First-principles data

monoclinic W3Al8 (space group C2/m, #12)
functional: LDA
volume of the unit cell (22 atoms): 319.5 Å³
volume per atom: 14.52 Å³

orthorhombic Sc4PtGaO (space group Cmcm, #63)
functional: r²SCAN
volume of the unit cell (Z = 4): 506.5 Å³

monoclinic Ta2Nb2As4SbP3 (space group Cm, #8)
functional: GGA-PBEsol
volume of the unit cell: 420.3 Å³
number of atoms in the cell: 24

rhombohedral SrNi6Al6TiO18 (space group R-3, #148)
functional: HSE
volume of the unit cell (hexagonal axes): 910.1 Å³
number of atoms in the cell: 96

tetragonal In4Sn3Pb (space group I-42m, #121)
functional: MACE-MPA-0 (machine-learned potential)
volume of the unit cell: 460.0 Å³
number of atoms in the cell: 16
volume per atom: 28.75 Å³

rutile MoO2
functional: r²SCAN+U
volume of the unit cell: 69.36 Å³
number of atoms in the cell: 6

trigonal Nb3CrAl2Ge2 (space group P3m1, #156)
functional: MS0
remark: not the ground state; doubtful
volume of the unit cell: 133.2 Å³
number of formula units Z: 1

tetragonal Mo2C (space group I4/mcm, #140)
functional: r²SCAN+rVV10
volume of the unit cell: 139.8 Å³
number of atoms in the cell: 12

tetragonal Fe5CoRh2 (space group I4/mmm, #139)
functional: HISS
volume of the unit cell (16 atoms): 208.5 Å³

Cs2NaAsCl6 (space group Fm-3m)
functional: LDA
volume of the unit cell (Z = 4): 1065 Å³
volume per atom: 26.62 Å³

rhombohedral Hf3MoSe6 (space group R-3, #148)
functional: GGA-PBEsol
volume of the unit cell (hexagonal axes, Z = 3): 627.7 Å³

NbRuSb half-Heusler
functional: r²SCAN
volume of the unit cell (Z = 4): 233.9 Å³